First-principles data

When WPt5 (P-62m) is calculated with DFT-r2SCAN, the CIELAB lightness L* is 83, the CIE a* is 0.00, the yellowness (b*) is 1 and the C* is 1.
When Mg$_{2}$IrAg$_{2}$ intermetallic (I4/mmm) is calculated with DFT-r2SCAN, the CIELAB lightness L* is 85, the CIE a* is 1, the yellowness (b*) is 12 and the C* is 12.
We ran DFT-r2SCAN on Mg$_{4}$Pt$_{2}$GaAl intermetallic (P$\bar{6}$m2) and found that its CIELAB lightness L* is 79, its CIE a* is -4, its yellowness (b*) is 2 and its C* is 5.
When La2MnZnC (P4/mmm) is calculated with DFT-r2SCAN, the CIELAB lightness L* is 77, the CIE a* is 1, the yellowness (b*) is 3 and the C* is 4.
We ran DFT-r2SCAN on Ni$_{6}$Cu$_{2}$N (nickel copper nitride) (Fm$\bar{3}$m) and found that its CIELAB lightness L* is 77, its CIE a* is 4, its yellowness (b*) is -2 and its C* is 5.
We ran DFT-r2SCAN on CuMnS$_{2}$ (copper manganese sulfide) (P$\bar{4}$m2) and found that its CIELAB lightness L* is 44, its CIE a* is -8, its yellowness (b*) is -22 and its C* is 24.
When YCu$_{2}$P$_{2}$ (yttrium copper phosphide) (P$\bar{3}$m1) is calculated with DFT-r2SCAN, the CIELAB lightness L* is 62, the CIE a* is -1, the yellowness (b*) is 0.00 and the C* is 1.
We ran DFT-r2SCAN on TiMoGa intermetallic (I4/mmm) and found that its CIELAB lightness L* is 80, its CIE a* is 1, its yellowness (b*) is 5 and its C* is 5.
When PtB (platinum boride) (P$\bar{3}$m1) is calculated with DFT-r2SCAN, the CIELAB lightness L* is 78, the CIE a* is -2, the yellowness (b*) is 4 and the C* is 5.
We ran DFT-r2SCAN on Fe6NiIr (Cmmm) and found that its CIELAB lightness L* is 79, its CIE a* is 0.00, its yellowness (b*) is 3 and its C* is 3.
When GaSn intermetallic (Cmcm) is calculated with DFT-r2SCAN, the CIELAB lightness L* is 94, the CIE a* is -1, the yellowness (b*) is -1 and the C* is 1.
When Ta3W2 (I4/mmm) is calculated with DFT-r2SCAN, the CIELAB lightness L* is 78, the CIE a* is 0.00, the yellowness (b*) is 3 and the C* is 3.
When orthorhombic PrIr2B2 (Fddd) is calculated with DFT-r2SCAN, the CIELAB lightness L* is 68, the CIE a* is 0.00, the yellowness (b*) is -6 and the C* is 6.
When Sc3ZrAl8 (P3m1) is calculated with DFT-r2SCAN, the CIELAB lightness L* is 80, the CIE a* is 1, the yellowness (b*) is 2 and the C* is 3.
When Mg2Au2Sb (P4/mbm) is calculated with DFT-r2SCAN, the CIELAB lightness L* is 90, the CIE a* is 0.00, the yellowness (b*) is 0.00 and the C* is 0.00.
When TaRh6Ga5 (Cmmm) is calculated with DFT-r2SCAN, the CIELAB lightness L* is 75, the CIE a* is 0.00, the yellowness (b*) is -1 and the C* is 1.
When Ca$_{2}$Pt$_{8}$Si (calcium platinum silicide) (Amm2) is calculated with DFT-r2SCAN, the CIELAB lightness L* is 83, the CIE a* is 0.00, the yellowness (b*) is 4 and the C* is 4.
When La$_{2}$Zn$_{4}$In$_{3}$Ga intermetallic (P$\bar{4}$m2) is calculated with DFT-r2SCAN, the CIELAB lightness L* is 80, the CIE a* is 2, the yellowness (b*) is 0.00 and the C* is 2.
When CCaRu$_{2}$Si (Cmcm) is calculated with DFT-r2SCAN, the CIELAB lightness L* is 72, the CIE a* is -1, the yellowness (b*) is 0.00 and the C* is 1.
We ran DFT-r2SCAN on Sc$_{4}$GaAlO (scandium gallium aluminum oxide) (Cmcm) and found that its CIELAB lightness L* is 75, its CIE a* is 5, its yellowness (b*) is 1 and its C* is 5.
When Zr$_{3}$Ni$_{4}$Al$_{2}$ intermetallic (C2/m) is calculated with DFT-r2SCAN, the CIELAB lightness L* is 78, the CIE a* is 1, the yellowness (b*) is 5 and the C* is 5.
When ZrNb$_{4}$Mn$_{5}$ intermetallic (P4/mmm) is calculated with DFT-r2SCAN, the CIELAB lightness L* is 80, the CIE a* is 1, the yellowness (b*) is -1 and the C* is 1.
When Ca$_{4}$RhAu intermetallic (P4/mmm) is calculated with DFT-r2SCAN, the CIELAB lightness L* is 83, the CIE a* is 3, the yellowness (b*) is 8 and the C* is 9.
We ran DFT-r2SCAN on La$_{2}$ScPt$_{3}$Si$_{4}$ (lanthanum scandium platinum silicide) (P$\bar{4}$m2) and found that its CIELAB lightness L* is 73, its CIE a* is 4, its yellowness (b*) is -2 and its C* is 4.
When Zr$_{4}$IrSi (zirconium iridium silicide) (P4/mcc) is calculated with DFT-r2SCAN, the CIELAB lightness L* is 78, the CIE a* is -2, the yellowness (b*) is 10 and the C* is 10.
When Ag$_{7}$Zn$_{2}$Al$_{2}$ intermetallic (Imm2) is calculated with DFT-r2SCAN, the CIELAB lightness L* is 86, the CIE a* is 3, the yellowness (b*) is 4 and the C* is 5.
When Mg$_{2}$Au$_{4}$Zn$_{3}$ intermetallic (C2/m) is calculated with DFT-r2SCAN, the CIELAB lightness L* is 91, the CIE a* is 0.00, the yellowness (b*) is 3 and the C* is 3.
When Sc3Pd2Ga9 (Immm) is calculated with DFT-r2SCAN, the CIELAB lightness L* is 82, the CIE a* is 1, the yellowness (b*) is 4 and the C* is 4.
When BaAgCd2 (Cmcm) is calculated with DFT-r2SCAN, the CIELAB lightness L* is 80, the CIE a* is 1, the yellowness (b*) is -3 and the C* is 4.
When SrZn$_{2}$In$_{2}$ intermetallic (I4/mmm) is calculated with DFT-r2SCAN, the CIELAB lightness L* is 81, the CIE a* is 0.00, the yellowness (b*) is 2 and the C* is 2.
When P$_{2}$SbSn$_{4}$ (R$\bar{3}$m) is calculated with r2SCAN+rVV10, the CIELAB lightness L* is 90, the CIE a* is 0.00, the yellowness (b*) is -2 and the C* is 2.
When Sn2AsSe (I41/amd) is calculated with r2SCAN+rVV10, the CIELAB lightness L* is 85, the CIE a* is -4, the yellowness (b*) is -3 and the C* is 5.